| Formula | Symmetry | Case | Functional | Result | measured |
|---|---|---|---|---|---|
| ordered AlSe0.5S0.5 | - | two-dimensional structure | DFT-PBEsol | lattice constant a 3.630 Å; height between the outermost atoms 4.842 Å | - |
| intermetallic Au2AgSn | P-6m2 | - | DFT-r2SCAN | lattice constant a 4.259 Å; density 11.82 g/cm³; mean distance to the nearest neighbour 2.780 Å | - |
| Ba2LaTaO6 (barium lanthanum tantalum oxide) | R-3 | - | DFT-PBEsol | lattice constant a 6.123 Å; lattice constant c 14.66 Å; density 7.229 g/cm³; mean distance to the nearest neighbour 2.173 Å | - |
| NiAl3 | R-3m | - | DFT-PBEsol | lattice constant a 2.836 Å; lattice constant c 24.50 Å; density 4.076 g/cm³; mean distance to the nearest neighbour 2.532 Å | NiAl3 (Pnma): density 3.957 g/cm³ (X-ray) |
| ZrWC2 | P-6m2 | - | DFT-PBEsol | lattice constant a 3.099 Å; lattice constant c 5.395 Å; density 11.07 g/cm³; mean distance to the nearest neighbour 2.209 Å | - |
| Sc3YAl2N6 (scandium yttrium aluminum nitride) | C2 | - | DFT-PBE | lattice constant a 5.401 Å; lattice constant b 9.729 Å; lattice constant c 5.398 Å | - |
| Ca2Zn3O5 (calcium zinc oxide) | Immm | pressurized to 16 GPa | DFT-PBE | lattice constant a 3.013 Å; lattice constant b 4.060 Å; lattice constant c 17.99 Å; density 5.378 g/cm³; mean distance to the nearest neighbour 2.044 Å; shortest distance from O to its first shell of neighbours 1.896 Å | - |
| Hf2Ge (hafnium germanide) | I4/mcm | under biaxial strain of +2.4% in the (001) plane | DFT-PBEsol | lattice constant a 6.713 Å; lattice constant c 5.180 Å; density 12.22 g/cm³; mean distance to the nearest neighbour 2.764 Å; shortest distance from Ge to its first shell of neighbours 2.590 Å; longest distance from Ge to its first shell of neighbours 2.851 Å | unstrained Hf2Ge (CuAl2 type, I4/mcm): a = 6.574, c = 5.361 Å |
| yttrium hexaboride | Pm-3m | - | DFT-r2SCAN | lattice constant a 4.090 Å; density 3.732 g/cm³; mean distance to the nearest neighbour 1.823 Å | a = 4.08 Å (CaB6 type), density 3.67 g/cm³ (CaB6 type) |
| tungsten monophosphide | P-6m2 | - | DFT-PBEsol | lattice constant a 3.212 Å; lattice constant c 3.195 Å | - |
| rutile tin(IV) oxide | P42/mnm | under biaxial strain of -1% in the (001) plane | DFT-PBEsol | lattice constant a 4.723 Å; lattice constant c 3.237 Å; density 6.932 g/cm³; mean distance to the nearest neighbour 2.047 Å; shortest distance from O to its first shell of neighbours 2.047 Å; longest distance from O to its first shell of neighbours 2.072 Å | unstrained SnO2 (cassiterite, P42/mnm): density 6.95 g/cm³ (single crystal); unstrained SnO2 (tetragonal, P42/mnm): a = 4.737, c = 3.186 Å |
| hexagonal nickel monoselenide | P63/mmc | - | DFT-PBEsol | lattice constant a 3.651 Å; lattice constant c 5.098 Å; density 7.770 g/cm³; mean distance to the nearest neighbour 2.463 Å | a = 3.661, c = 5.356 Å (NiAs type (β), 293 K, Ni-rich phase boundary, cooled from 550 °C, X-ray powder diffraction), density 7.2 g/cm³ (hexagonal, 298 K) |
| Ti3VB4 (titanium vanadium boride) | Pm | - | DFT-PBE | lattice constant a 4.509 Å; lattice constant b 3.023 Å; lattice constant c 6.013 Å; density 4.817 g/cm³; mean distance to the nearest neighbour 2.057 Å; β of the conventional cell 90.74 ° | - |
| C15 Mo2Zr | - | - | DFT-PBEsol | lattice constant a 7.537 Å; density 8.786 g/cm³; mean distance to the nearest neighbour 2.818 Å | a = 7.53 Å (MgCu2 type, 68 wt% Mo alloy annealed at 1350 C for 150 h), density 8605 kg/m³ (C15 Laves, polycrystal, X-ray density) |
| Na2LiNi3O6 (sodium lithium nickel oxide) | P-1 | under biaxial strain of -1.5% in the (010) plane | DFT-PBEsol | lattice constant a 2.940 Å; lattice constant b 6.119 Å; lattice constant c 6.514 Å; density 4.902 g/cm³; mean distance to the nearest neighbour 1.958 Å; shortest distance from Na to its first shell of neighbours 2.201 Å | - |
| B1 strontium monoxide | - | - | DFT-PBEsol | lattice constant a 5.134 Å; density 5.086 g/cm³; mean distance to the nearest neighbour 2.567 Å | a = 5.156 Å (cubic), density 4.99 g/cm³ (rock salt, 300 K, X-ray density) |